Simulation summary

## HfH2Po in R3m
r2SCAN meta-GGA results
E_above_hull: 43 meV/atom
E_coh: 3.71 eV/atom
calculated density: 11 g/cc
formation energy per atom including spin-orbit coupling: -0.363 eV/atom

## Bi1 Li1 O6 Ti2 in R3, rhombohedral
r2SCAN meta-GGA results
E_above_hull: 59 meV/atom
E_coh: 5.67 eV/atom
calculated density: 5.91 g/cc
formation energy per atom including spin-orbit coupling: -2.591 eV/atom

## Cs4Ti3S14 in C2/c
r²SCAN+rVV10 results
E_above_hull: 0.0 meV/atom
E_coh: 4.12 eV/atom
calculated density: 3.32 g/cc

## ordered Ge0.5Si0.5 in C2/m, monoclinic
r2SCAN meta-GGA results
E_above_hull: 54 meV/atom
E_coh: 4.22 eV/atom
calculated density: 3.82 g/cc

## Al1 In1 Mn1 S4 in I-4, tetragonal
r2SCAN meta-GGA results
E_above_hull: 24 meV/atom
E_coh: 4.04 eV/atom
calculated density: 3.32 g/cc

## C10H12N2O2 in P21
r²SCAN+rVV10 results
E_above_hull: 227 meV/atom
E_coh: 4.79 eV/atom
calculated density: 1.47 g/cc

## Ag1 Cu1 F3 in C2/c, monoclinic
r2SCAN meta-GGA results
E_above_hull: 0.0 meV/atom
E_coh: 3.46 eV/atom
calculated density: 6.08 g/cc

## Cl1 Li2 Rb1 Te1 in I4mm, tetragonal
r²SCAN+rVV10 results
E_above_hull: 68 meV/atom
E_coh: 3.13 eV/atom
calculated density: 3.22 g/cc
formation energy per atom including spin-orbit coupling: -1.548 eV/atom

## Cd1 Na2 O4 Ti1 in I-4, tetragonal
r2SCAN meta-GGA results
E_above_hull: 54 meV/atom
E_coh: 4.67 eV/atom
calculated density: 3.75 g/cc

## Tm3InS6 in Pnnm
r2SCAN meta-GGA results
remark: 4f levels left out
E_above_hull: 33 meV/atom
calculated density: 6.56 g/cc

## Cu1 H6 O14 Pb4 S2 in P-1, triclinic
r²SCAN+U results
E_above_hull: 0.0 meV/atom
calculated density: 5.96 g/cc
formation energy per atom including spin-orbit coupling: -1.344 eV/atom
expt.: density 5.98 g/cm³ (chenite)

## calcite-type vanadium(III) borate
r²SCAN+U results
E_above_hull: 0.0 meV/atom
calculated density: 4.05 g/cc

## Ac2 Mn1 O6 Sn1 in C2/m, monoclinic
r²SCAN+U results
E_above_hull: 0.0 meV/atom
calculated density: 8.53 g/cc
formation energy per atom including spin-orbit coupling: -2.928 eV/atom

## Fe10O11F9 in Pm
r²SCAN+U results
E_above_hull: 34 meV/atom
calculated density: 4.58 g/cc

## Al1 Ge1 P1 in P3m1, trigonal
r2SCAN meta-GGA results
E_above_hull: 63 meV/atom
E_coh: 4.05 eV/atom
calculated density: 3.38 g/cc

## P1 Pr1 S1 in Pnma, orthorhombic
r2SCAN meta-GGA results
remark: 4f levels left out
E_above_hull: 0.0 meV/atom
calculated density: 4.99 g/cc